- Hg5Te4S [R3m]: r2SCAN+rVV10 abs. cross section per particle volume (small sphere in water, 400–700 nm) 13 μm²/μm³, abs. cross section per particle volume (small sphere in water, 700–1350 nm) 2.7 μm²/μm³
- BaSn₃Ge [Cm, No. 8]: r2SCAN abs. cross section per particle volume (small sphere in water, 400–700 nm) 13 μm²/μm³, abs. cross section per particle volume (small sphere in water, 700–1350 nm) 3.6 μm²/μm³
- Cu3TiTe2Se2 [Cmm2]: r2SCAN abs. cross section per particle volume (small sphere in water, 400–700 nm) 9.8 μm²/μm³, abs. cross section per particle volume (small sphere in water, 700–1350 nm) 7.8 μm²/μm³
- Tb₂BiO₂ [I4/mmm, No. 139]: r2SCAN abs. cross section per particle volume (small sphere in water, 400–700 nm) 27 μm²/μm³, abs. cross section per particle volume (small sphere in water, 700–1350 nm) 3.3 μm²/μm³
- MgCrRu₂ [P4/mmm, No. 123]: r2SCAN abs. cross section per particle volume (small sphere in water, 400–700 nm) 8.1 μm²/μm³, abs. cross section per particle volume (small sphere in water, 700–1350 nm) 3.0 μm²/μm³
- YHfPt [Pnma, No. 62]: r2SCAN abs. cross section per particle volume (small sphere in water, 400–700 nm) 17 μm²/μm³, abs. cross section per particle volume (small sphere in water, 700–1350 nm) 6.3 μm²/μm³
- V6SiC3 [P21/m]: r2SCAN abs. cross section per particle volume (small sphere in water, 400–700 nm) 14 μm²/μm³, abs. cross section per particle volume (small sphere in water, 700–1350 nm) 4.4 μm²/μm³
- VAgSb [P4/nmm, No. 129]: r2SCAN abs. cross section per particle volume (small sphere in water, 400–700 nm) 13 μm²/μm³, abs. cross section per particle volume (small sphere in water, 700–1350 nm) 5.2 μm²/μm³
- Sc₂Rh₅Sb [Pbam, No. 55]: r2SCAN abs. cross section per particle volume (small sphere in water, 400–700 nm) 11 μm²/μm³, abs. cross section per particle volume (small sphere in water, 700–1350 nm) 4.2 μm²/μm³
- hexagonal Laves phase HoMg₂: r2SCAN abs. cross section per particle volume (small sphere in water, 400–700 nm) 23 μm²/μm³, abs. cross section per particle volume (small sphere in water, 700–1350 nm) 5.7 μm²/μm³
- HfTa₄Fe₅ [P4/mmm, No. 123]: r2SCAN abs. cross section per particle volume (small sphere in water, 400–700 nm) 10 μm²/μm³, abs. cross section per particle volume (small sphere in water, 700–1350 nm) 5.0 μm²/μm³
- YCu₈Ag₃ [R3m, No. 160]: r2SCAN abs. cross section per particle volume (small sphere in water, 400–700 nm) 21 μm²/μm³, abs. cross section per particle volume (small sphere in water, 700–1350 nm) 3.5 μm²/μm³
- Ta3W2Ir [P4/mmm]: r2SCAN abs. cross section per particle volume (small sphere in water, 400–700 nm) 13 μm²/μm³, abs. cross section per particle volume (small sphere in water, 700–1350 nm) 3.4 μm²/μm³
- Ca₂CuZn₇ [P4̄m2, No. 115]: r2SCAN abs. cross section per particle volume (small sphere in water, 400–700 nm) 28 μm²/μm³, abs. cross section per particle volume (small sphere in water, 700–1350 nm) 2.5 μm²/μm³
- Rh₃Zn₂Ga [Cmmm, No. 65]: r2SCAN abs. cross section per particle volume (small sphere in water, 400–700 nm) 18 μm²/μm³, abs. cross section per particle volume (small sphere in water, 700–1350 nm) 8.3 μm²/μm³
- YPd₈In₂ [C2/m, No. 12]: r2SCAN abs. cross section per particle volume (small sphere in water, 400–700 nm) 19 μm²/μm³, abs. cross section per particle volume (small sphere in water, 700–1350 nm) 5.5 μm²/μm³
- Y₄Pd₁₅In [P4/mmm, No. 123]: r2SCAN abs. cross section per particle volume (small sphere in water, 400–700 nm) 9.9 μm²/μm³, abs. cross section per particle volume (small sphere in water, 700–1350 nm) 6.7 μm²/μm³
- ZrTaCr4 [F-43m]: r2SCAN abs. cross section per particle volume (small sphere in water, 400–700 nm) 8.7 μm²/μm³, abs. cross section per particle volume (small sphere in water, 700–1350 nm) 2.2 μm²/μm³
- LaSc₂Fe [P4/mmm, No. 123]: r2SCAN abs. cross section per particle volume (small sphere in water, 400–700 nm) 19 μm²/μm³, abs. cross section per particle volume (small sphere in water, 700–1350 nm) 5.0 μm²/μm³
- PbNb3S6 [P63/mcm]: r2SCAN abs. cross section per particle volume (small sphere in water, 400–700 nm) 8.2 μm²/μm³, abs. cross section per particle volume (small sphere in water, 700–1350 nm) 1.3 μm²/μm³
- La2AgSn [P4/mmm]: r2SCAN abs. cross section per particle volume (small sphere in water, 400–700 nm) 19 μm²/μm³, abs. cross section per particle volume (small sphere in water, 700–1350 nm) 5.7 μm²/μm³
- Ba₂AgBiO₆ [Fm3̄m, No. 225]: r2SCAN abs. cross section per particle volume (small sphere in water, 400–700 nm) 40 μm²/μm³, abs. cross section per particle volume (small sphere in water, 700–1350 nm) 15 μm²/μm³
- Y2PtZn3 [Pmm2]: r2SCAN abs. cross section per particle volume (small sphere in water, 400–700 nm) 33 μm²/μm³, abs. cross section per particle volume (small sphere in water, 700–1350 nm) 4.4 μm²/μm³
- Ba₂Au₄Ga₃Sn [P4̄m2, No. 115]: r2SCAN abs. cross section per particle volume (small sphere in water, 400–700 nm) 23 μm²/μm³, abs. cross section per particle volume (small sphere in water, 700–1350 nm) 5.0 μm²/μm³